Calculations on MoSeTe (P-6m2) with SevenNet-l3i5+D3(BJ) (machine-learned potential) yield a unit cell volume (Z = 2) of 132.2 Å³.